Computed values

We ran r²SCAN+U on betaII-FeLi2SiO4 and found that its mean atoms-in-molecules (AIM) charge on Li is 0.89 e, its mean atoms-in-molecules (AIM) charge on Fe is 1.42 e, its mean atoms-in-molecules (AIM) charge on Si is 3.30 e and its mean atoms-in-molecules (AIM) charge on O is -1.63 e.
When Pb9CuPd8CoZr9 (I-4m2, no. 119) (double counting: fixed, bands: r2scan, kelvin: 300) is calculated with r²SCAN+DMFT at 300 K with a fixed double counting, the share of the density of states projected onto magnetic ions at the poorer gap edge in dynamical mean-field theory (0 if there is no gap or a wide band sets it) is 0.00 %.
We ran HISS on MnTa2 (I4/mcm, no. 140) and found that its density of states within about 0.4 eV of the Fermi energy is 0.586 states/eV per atom, its spin polarization around the Fermi energy is 15.34 % and its largest atomic spin magnetic moment is 3.462 μB.
When AuAsTeO6 (P-31c) is calculated with r2SCAN meta-GGA, the interband transition threshold is 0.58 eV, the solar absorptance αs (opaque) is 85 %, the fraction of daylight transmitted by a 10-nm-thick film is 81 %, the hyperbolic window width is 0.00 eV and the mean ε2 over 800–2500 nm (interband only, no Drude term) is 1.7.
We ran PBEsol+DMFT at 600 K with a fixed double counting, paramagnetic on CoCaSiH (P4/nmm, no. 129) (double counting: fixed, bands: pbesol, kelvin: 600) and found that its gap in the paramagnetic DMFT spectral function is 0.0 eV, its ratio of the DMFT effective mass to the band mass is 1.20, its DMFT Sommerfeld coefficient per mole of formula units is 3.0 mJ/(mol K²), its largest long-time local moment (z component, paramagnetic DMFT) is 0.10 μB and its maximum DMFT instantaneous local moment √⟨m_z²⟩ is 1.34 μB.
When Ga2S2Se (I41md, no. 109) is calculated with WC, the cell volume per atom is 25 Å³ per atom.
We ran r²SCAN+rVV10 shifted to the HSE06 gap on ordered Ca3SbAs0.5P0.5 (P21/c, no. 14) and found that its static refractive index n(0) is 2.81, its optical dielectric constant is 7.88, its refractive index at a wavelength of 589 nm is 3.59, its double refraction at long wavelengths is 0.061, its birefringence value (Δn) at λ = 589 nm is 0.133 and its direct optical absorption onset E_onset at 1 μm⁻¹ is 1.99 eV.
When CuY4La (P4/mmm, no. 123) is calculated with HSE06 hybrid DFT, the frequency of the lowest Γ-point optical mode (negative values denote imaginary frequencies) is 44.91 cm^-1.
We ran r²SCAN+U and HSE06 on Mn3Cr2Ge3O12 (Ia-3d) and found that its low-frequency dielectric constant is 14.
When FeHf6Si2 (P-62m, no. 189) is calculated with r²SCAN with spin–orbit coupling, the μ_orb of Fe (spins ∥ a) is 0.032 μB.
We ran r²SCAN+rVV10 on VCdAgO4 (Pnma, no. 62) and found that its net magnetization is 0.0 μB/atom.
When the F interstitial in Al2V5C3 (R-3m, no. 166) is calculated with r2SCAN meta-GGA, the binding energy of an extra fluorine atom to the host lattice is 1.86 eV, the effective volume of one added fluorine atom is 7.8 Å3 and the ΔM_tot of the cell on adding one F atom is 0.00 μB.
We ran r²SCAN+rVV10 on PbSrCs2Br6 (P4/mmm, no. 123) and found that its hole effective mass in the ab plane is 0.20 m₀ and its c-axis hole effective mass is 2.0 m₀.
We ran phonons alone in r²SCAN, at 300 K on IrRuLa2B2 (P21, no. 4) and found that its r2SCAN electron mean free path at 300 K is 2.6 nm.
When SnIn2Pt3 (Cmcm, no. 63) is calculated with r2SCAN meta-GGA, the product of resistivity and electron mean free path along the least favourable axis is 17.3 ×10⁻¹⁶ Ω m².
When AgRbS (Cmcm, no. 63) is calculated with r²SCAN+rVV10, the mean atoms-in-molecules (AIM) charge on Rb is 0.80 e, the mean atoms-in-molecules (AIM) charge on Ag is 0.18 e and the mean atoms-in-molecules (AIM) charge on S is -0.98 e.
We ran r2SCAN meta-GGA on AuAgS4(010) surface (P2/c, no. 13) (outermost layer Ag, subsurface 2 S) and found that its average surface stress (fxx + fyy)/2 (positive in tension) is 0.0 N/m.
We ran r2SCAN meta-GGA on Ni2SrSi2 (Fddd, no. 70) and found that its volume-normalized absorption cross section of a small nanosphere in water (400–700 nm) is 29 μm²/μm³ and its volume-normalized absorption cross section of a small nanosphere in water (700–1350 nm) is 6.8 μm²/μm³.
We ran r2SCAN meta-GGA on Al6Pd5Sr3 (Pmmn, no. 59) and found that its DOS at the Fermi level is 0.48 per eV per atom.
We ran r²SCAN+rVV10 on Ti(0001) on Hf-ended SrHfO3(010) (orthorhombic perovskite structure) (remark: this method failed a lab check: a work of adhesion's change between two substrates) and found that its work of separation is 2.30 J/m2, its work of adhesion Wad (at most 2γ_metal) is 2.30 J/m2 and its θc is 92.5 deg.
We ran r2SCAN meta-GGA on the (010) surface of TiCo (Pnma) (12.2 Å film) and found that its WF is 4.5 eV.
Measurements on Al2CdSe4 (tetragonal, chalcopyrite type, I-4) find a bulk modulus of 52.1 GPa (80 K, Birch-Murnaghan fit). When spinel Al2CdSe4 is calculated with r2SCAN meta-GGA, the slope of Eg versus pressure is 92.1 meV/GPa, the calculated V(dE_g/dV) is -6.57 eV, the calculated slope of the minimum direct gap vs. ln(V/V0) is -6.52 eV and the incompressibility K is 71.4 GPa.
We ran r2SCAN meta-GGA on Er3O2F5 (Pnma, no. 62) and found that its Pugh ratio (K/G) is 2.15, its speed of longitudinal sound waves is 4.83 km/s, its sound velocity vT (shear mode) is 2.59 km/s, its average speed of sound is 2.89 km/s, its characteristic Debye temperature Θ is 372 K and its theoretical minimum κL is 1.0 W/(m·K).
When GaPt2Mg (I4/mmm, no. 139) is calculated with r2SCAN meta-GGA, the bulk resistivity at room temperature is 6 micro-ohm cm.
When an Al atom occupying a Si lattice site paired with a Mg atom occupying a Si lattice site in low quartz (SiO2) is calculated with HSE06 hybrid DFT (remark: the host may rearrange around Al_Si–Mg_Si(+1); the host may rearrange around Mg_Si(+1); a lower state of Mg_Si(+1) may be missing), the association energy for (Al_{Si}–Mg_{Si})• from Al_{Si}× + Mg_{Si}• (positive = bound) is 1.96 eV.
We ran DFT-LDA on a neutral missing Ga atom (site 3 of 4) in Al2Ga4N5P (Cm, no. 8) (supercell of 36 atoms) and found that its calculated HOMO-LUMO energy gap ΔEHL is 0.000 eV.
We ran r²SCAN+rVV10 on Bi3B5O12 (Pnma, no. 62) and found that its energy above hull (E_hull) is 16 meV/atom, its E_coh is 5.86 eV per atom, its volumetric mass density is 6.25 g/cc and its SOC-corrected formation energy is -2.125 eV per atom.
We ran AM05 on SnAl7Cu4Ni2 (Pm, no. 6) (remark: doubtful: it includes the strain energy of another functional's geometry) and found that its heat of formation is -0.2 eV per atom.
When Ca7SiN6(001) surface (Pbcn, no. 60) is calculated with r2SCAN meta-GGA (remark: perhaps lowered by a distortion), the surface energy σ is 1.3 J/m2.
When Se-Ge-S glass (30 at.% Ge and 18 at.% S, balance Se) is calculated with r²SCAN+rVV10 (remark: a learned potential made the glass), the gravimetric density is 3.748 g/cc, the Young's modulus of elasticity is 14.433 GPa, the average coordination number Z is 2.593, the average nearest-neighbor bond length is 2.338 Å and the formation energy relative to the pure elements is -0.197 eV per atom.
We ran DFT (PBEsol) on a neutral Zr vacancy in Zr2In9 (P-3) (33-atom cell, In-rich) and found that its defect formation enthalpy ΔHf is 0.3 eV.
We ran r²SCAN+rVV10 shifted to the HSE06 gap on SrRbCl3 (Pm-3m, no. 221) and found that its direct optical absorption onset E_onset at 10 μm⁻¹ is 7.23 eV, its direct absorption coefficient at 589 nm is 0.00 per μm and its limiting efficiency of a 0.5-micrometre-thick solar cell based on the direct absorption spectrum is 0.0 %.